Computed values

| Formula | Theory | Remark | Result |
|---|---|---|---|
| inverse perovskite Ti3InN (100)/L12 VRh3 (100) interface | r2SCAN+rVV10 | - | ideal work of separation 4.61 J m-2; shortest nearest-neighbour distance across the interface 2.07 angstrom; interfacial contact potential -1.32 eV |
| trigonal discandium carbide (0001)/hexagonal ruthenium (0001) interface | r2SCAN+rVV10 | - | ideal work of separation 4.26 J m-2; shortest nearest-neighbour distance across the interface 2.60 angstrom; interfacial contact potential -0.761 eV |
| tetragonal PZT 50/50 (100) [perovskite (110)]/orthorhombic bismuth sulfide (100) interface | r2SCAN+rVV10 | - | ideal work of separation 0.40 J m-2; shortest nearest-neighbour distance across the interface 2.34 angstrom |
| rhombohedral MgPdF6 (01-12)/C54 RuAl2 (001) interface | r2SCAN+rVV10 | - | ideal work of separation 4.82 J m-2; shortest nearest-neighbour distance across the interface 1.70 angstrom; interfacial dipole 3.49 eV |
| hexagonal samarium (0001)/tetragonal Cr5B3 (101) interface | r2SCAN+rVV10 | - | ideal work of separation 3.79 J m-2; shortest nearest-neighbour distance across the interface 2.47 angstrom; interfacial contact potential -1.50 eV |
| P63/mmc Nb4AlC3(0001) on Fm-3m RbF(100) | r2SCAN+rVV10 | this method failed a lab check: work of separation | ideal work of separation 0.59 J m-2 |
| R-3m PtCoO2(01-12) on P6/mmm TaB2(10-11) | r2SCAN+rVV10 | - | ideal work of separation 2.26 J m-2; shortest nearest-neighbour distance across the interface 1.49 angstrom; interfacial contact potential 0.56 eV |
| Pnma Sr3SiO(001) on F-43m BAs(110) | r2SCAN+rVV10 | - | ideal work of separation 1.04 J m-2; shortest nearest-neighbour distance across the interface 3.02 angstrom |
| tetragonal TiGa3 (101)/tetragonal copper dialuminide (101) interface | r2SCAN+rVV10 | - | ideal work of separation 2.66 J m-2; shortest nearest-neighbour distance across the interface 2.38 angstrom; interfacial contact potential -0.232 eV |
| tetragonal Ta2Ni (110)/fcc copper (100) interface, coincidence cell 3 | r2SCAN+rVV10 | - | ideal work of separation 4.32 J m-2; shortest nearest-neighbour distance across the interface 2.52 angstrom; interfacial contact potential -0.658 eV |
| cubic hafnium nitride (100)/fcc copper (100) interface, coincidence cell 3 | r2SCAN+rVV10 | - | ideal work of separation 2.42 J m-2; shortest nearest-neighbour distance across the interface 2.21 angstrom; interfacial contact potential -2.41 eV |
| rhombohedral cesium dichloroiodide (11-20)/orthorhombic potassium peroxide (110) interface | r2SCAN+rVV10 | - | ideal work of separation 0.57 J m-2; shortest nearest-neighbour distance across the interface 2.88 angstrom; interfacial dipole 1.27 eV |
| Fm-3m Co2FeAl(110) on Pmmn RuB2(110) | r2SCAN+rVV10 | - | ideal work of separation 4.53 J m-2; shortest nearest-neighbour distance across the interface 2.09 angstrom; interfacial contact potential -0.588 eV |
| I-42m NiSi3P4(102) on R-3 ZnPdF6(01-12) | r2SCAN+rVV10 | - | ideal work of separation 2.79 J m-2; shortest nearest-neighbour distance across the interface 1.61 angstrom; interfacial dipole -2.40 eV |
| cubic TaIr3 (100)/cubic strontium titanate (100) interface | r2SCAN+rVV10 | this method failed a lab check: work of separation | ideal work of separation 3.54 J m-2 |
| carbon (001) (diamond structure) with a thallium (0001) overlayer | r2SCAN+rVV10 | this method failed its lab check | ideal work of separation 1.22 J m-2; work of adhesion (limited to the metal's work of cohesion) 0.94 J m-2; equilibrium wetting angle θeq 0 degrees |
| tetragonal tungsten trioxide (001)/triclinic HZO (001) [baddeleyite (001)] interface | r2SCAN+rVV10 | - | ideal work of separation 1.08 J m-2; shortest nearest-neighbour distance across the interface 2.09 angstrom; interfacial dipole -0.392 eV |
| trigonal magnesium chloride (0001)/α-NaFeO2-type potassium bismuth sulfide (10-14) interface, coincidence cell 2 | r2SCAN+rVV10 | - | ideal work of separation 0.196 J m-2; shortest nearest-neighbour distance across the interface 3.28 angstrom; interfacial dipole -0.123 eV |
| cubic indium arsenide (110)/tetragonal InGaSb2 (100) [zincblende (110)] interface, coincidence cell 3 | r2SCAN+rVV10 | - | work of separation W_sep 0.77 J m-2; smallest atom-to-atom distance between the two slabs 2.49 angstrom; interfacial dipole -0.03 eV |
| tetragonal Ga2AsP (112) [zincblende (110)]/tetragonal copper indium diselenide (110) interface, coincidence cell 2 | r2SCAN+rVV10 | - | work of separation W_sep 1.38 J m-2; smallest atom-to-atom distance between the two slabs 2.23 angstrom; interfacial dipole 0.00 eV |
| P312 SrGeTeO6(0001) on R-3m LiCoO2(0001) | r2SCAN+rVV10 | - | ideal work of separation 2.04 J m-2; shortest nearest-neighbour distance across the interface 2.05 angstrom; interfacial dipole -1.89 eV |
| Fm-3m Cu(111) on P6/mmm SrPd5(0001) | r2SCAN+rVV10 | - | ideal work of separation 3.37 J m-2; shortest nearest-neighbour distance across the interface 2.42 angstrom; interfacial contact potential -0.274 eV |
| α-W (110)/rhombohedral HgIn (11-20) interface | r2SCAN+rVV10 | - | ideal work of separation 2.67 J m-2; shortest nearest-neighbour distance across the interface 2.83 angstrom; interfacial contact potential 0.913 eV |
| cubic cobalt monosilicide (100)/orthorhombic chrome carbide (001) interface | r2SCAN+rVV10 | - | ideal work of separation 4.01 J m-2; shortest nearest-neighbour distance across the interface 2.06 angstrom; interfacial contact potential -0.152 eV |